PBE barriers and bonds in kinetic Monte Carlo run on Au on Pd(100) (substrate temperature 290 K, deposition rate 0.003 ML/s) finished: log10 of the islands per cm² = 12.58, seed left bare at 1 ML = 3.07 %